Calculated properties

MACE-MPA-0 (machine-learned potential) gives Zr3Ti3CrN7 (Cm) a unit-cell volume (28 atoms) of 299.5 Å³. vdW-DF-cx gives fcc Pd a unit cell volume (4 atoms) of 58.64 Å³ and a volume per atom of 14.66 Å³. PET-OMAD-S (machine-learned potential) predicts that Pb4SnSe5 (I4/mmm) has a conventional cell volume of 560.8 Å³, a number of formula units Z of 2 and a volume per atom of 28.04 Å³. r²SCAN predicts that PtAu2Zn8 (C2/m) has a unit-cell volume of 340.1 Å³, a number of atoms in the cell of 22 and a volume per atom of 15.46 Å³. r²SCAN predicts that ScZrAl2 (P4/mmm) has a cell volume (Z = 1) of 77.20 Å³. r²SCAN predicts that La2Ru4IrB4 (Fmmm) has a unit cell volume (44 atoms) of 631.8 Å³ and a volume per atom of 14.36 Å³. PBEsol gives RbAsF4 (C2) a volume of the conventional unit cell (12 atoms) of 227.0 Å³. SG4 predicts that TaTiC2 (Pmmn) has a unit cell volume of 83.59 Å³, a number of formula units Z of 2 and a volume per atom of 10.45 Å³. r²SCAN predicts that AlH3 (R-3c) has a unit cell volume (hexagonal axes, Z = 6) of 199.2 Å³ and a volume per atom of 8.300 Å³. r²SCAN gives Ni5In (Cmmm) a volume of the conventional unit cell (12 atoms) of 143.3 Å³ and a volume per atom of 11.94 Å³. r²SCAN+rVV10 predicts that PtSnO (P3m1) has a unit cell volume (Z = 1) of 47.86 Å³. r²SCAN predicts that Mo2AlSi3 (P4mm) has a cell volume of 82.74 Å³ and a number of atoms in the cell of 6. r²SCAN+D3(BJ)-ATM gives KCu4P3 (R-3m) a unit cell volume (hexagonal axes) of 407.9 Å³, a number of atoms in the cell of 24 and a volume per atom of 17.00 Å³. PBE predicts that BeTe (F-43m) has a cell volume (8 atoms) of 181.7 Å³. PBEsol predicts that TiSn3S6Se2 (Cm) has a volume of the conventional unit cell of 553.2 Å³, a number of formula units Z of 2 and a volume per atom of 23.05 Å³. SevenNet-0 (machine-learned potential) gives PbCaRu2O6 (I-42m) a cell volume (20 atoms) of 245.2 Å³.